First-principles data

HSEsol predicts that Ca1 Ge1 Li2 Se4 (#82) has a calculated smallest valence-to-conduction band separation at the same k-point of 3.06 eV and a density of 3.52 g/cm³.
PBE+D3(BJ) predicts that an atomically thin sheet of Pd1 S6 Ta2 (#12) (1 ML) has a cleavage energy of 0.51 J/m².
LDA predicts that La2 O6 Ru1 Ti1 (#123) has a formation energy per atom of -3.08 eV/atom.
PET-MAD-S 1.6 (machine-learned potential) predicts that an atomically thin sheet of Ga1 S1 Te1 Tl1 (#160) (thickness of 4 layers) (remark: doubtful: it includes the strain energy of another functional's geometry) has a cleavage energy of 0.11 J/m².
r2SCAN+rVV10 predicts that F4 Rb1 Sc1 (#11) has a bulk modulus of 36 GPa.
MACE-MPA-0 (machine-learned potential) gives Ag3 Co3 Sn2 (#160) a wavenumber of the lowest-lying optical phonon at the Brillouin zone centre (negative if imaginary) of 28.46 1/cm.
r2SCAN+D4 gives SF4 (I-43m) a density of 2.37 g/cm³ and a signed distance to the hull of all other phases (positive above) of 133 meV atom⁻¹.
r2SCAN+rVV10 predicts that K2SbF5 (potassium pentafluoroantimonate) (#63) has a density of 3.77 g/cm³, a signed distance to the hull of all other phases (positive above) of -47 meV atom⁻¹ and an E_coh of 4.00 eV/atom.
r2SCAN+U gives CaNiPt3O8 (R-3m) a formation energy per atom of -1.25 eV/atom.
HSE06 predicts that CsYMo2O8 (P2/c) (remark: without LO-TO splitting) has a maximum zone-center phonon frequency (no LO-TO splitting) of 998 1/cm.
PBEsol gives Cu1 Ni1 Zn1 (#44) an electrical resistivity due to phonon scattering at 300 K along the least resistive direction of 3.25 μΩ-cm, a resistivity anisotropy ρ_max/ρ_min of 1.79, a phonon-limited electrical resistivity at 77 K from the Ziman formula of 0.57 μΩ-cm, a temperature coefficient of the phonon-limited resistivity at 300 K of 0.37 % per K, a Drude scattering time τ at 300 K of 29.5 fs and a Drude plasma frequency ω_p from PBEsol of 6.50 eV.
r²SCAN gives Cu2 Gd1 O4 (#15) (element: Li) a mean binding energy of lithium atoms occupying interstitial voids of 1.75 eV/atom, an average Li insertion potential vs. Li metal of 1.75 V, a volumetric swelling on lithium uptake of 29.3 % and an energy of the Li-filled structure relative to competing phases of 151 meV atom⁻¹.